{"formula": "SnLuSbO6", "sg": "No. 149", "xc": "TASK", "theoretical min. direct gap minus E_g (TASK mGGA) [eV]": 0.00}